At the DFT (r2SCAN) level, TiMo5Ga2 [P-4m2] (remark: metallic, and in good metals electrons carry most of the heat) shows a ratio of bulk to shear moduli (K/G) of 2.02, a longitudinal sound velocity v_L of 6.35 km/s, a sound velocity v_T (shear mode) of 3.47 km/s, an average sound velocity of 3.87 km/s, a Debye characteristic temperature of 465 K and a minimum lattice thermal conductivity of 1.2 W m⁻¹ K⁻¹. At the DFT (r2SCAN) level, Sc3PdS [Cmcm] (remark: metallic, and in good metals electrons carry most of the heat) shows a ratio of bulk to shear moduli (K/G) of 2.15, a longitudinal sound velocity v_L of 5.70 km/s, a sound velocity v_T (shear mode) of 3.06 km/s, an average sound velocity of 3.41 km/s, a Debye characteristic temperature of 375 K and a minimum lattice thermal conductivity of 0.89 W m⁻¹ K⁻¹. According to r2SCAN+rVV10, CuTiPSe5 [P-1] has a ratio of bulk to shear moduli (K/G) of 1.89, a longitudinal sound velocity v_L of 2.95 km/s, a sound velocity v_T (shear mode) of 1.64 km/s, an average sound velocity of 1.83 km/s, a Debye characteristic temperature of 189 K and a minimum lattice thermal conductivity of 0.42 W m⁻¹ K⁻¹. At the DFT (r2SCAN) level, ScRh2Sn2 [Pmmn] (remark: metallic, and in good metals electrons carry most of the heat) shows a ratio of bulk to shear moduli (K/G) of 2.29, a longitudinal sound velocity v_L of 4.94 km/s, a sound velocity v_T (shear mode) of 2.60 km/s, an average sound velocity of 2.90 km/s, a Debye characteristic temperature of 323 K and a minimum lattice thermal conductivity of 0.79 W m⁻¹ K⁻¹. At the DFT (r2SCAN) level, HfTiSnC [P63mc] (remark: metallic, and in good metals electrons carry most of the heat) shows a ratio of bulk to shear moduli (K/G) of 1.50, a longitudinal sound velocity v_L of 5.45 km/s, a sound velocity v_T (shear mode) of 3.24 km/s, an average sound velocity of 3.58 km/s, a Debye characteristic temperature of 422 K and a minimum lattice thermal conductivity of 1.0 W m⁻¹ K⁻¹. At the DFT (r2SCAN) level, TiCo3Al2 [Cmmm] (remark: metallic, and in good metals electrons carry most of the heat) shows a ratio of bulk to shear moduli (K/G) of 1.46, a longitudinal sound velocity v_L of 7.19 km/s, a sound velocity v_T (shear mode) of 4.31 km/s, an average sound velocity of 4.77 km/s, a Debye characteristic temperature of 619 K and a minimum lattice thermal conductivity of 1.7 W m⁻¹ K⁻¹. At the DFT (r2SCAN) level, Ba7Ga10 [R-3m] (remark: metallic, and in good metals electrons carry most of the heat) shows a ratio of bulk to shear moduli (K/G) of 1.37, a longitudinal sound velocity v_L of 3.43 km/s, a sound velocity v_T (shear mode) of 2.09 km/s, an average sound velocity of 2.31 km/s, a Debye characteristic temperature of 224 K and a minimum lattice thermal conductivity of 0.45 W m⁻¹ K⁻¹. At the r2SCAN+rVV10 level, BaAg2GeTeS3 [P1] shows a ratio of bulk to shear moduli (K/G) of 2.28, a longitudinal sound velocity v_L of 3.22 km/s, a sound velocity v_T (shear mode) of 1.69 km/s, an average sound velocity of 1.89 km/s, a Debye characteristic temperature of 192 K and a minimum lattice thermal conductivity of 0.43 W m⁻¹ K⁻¹.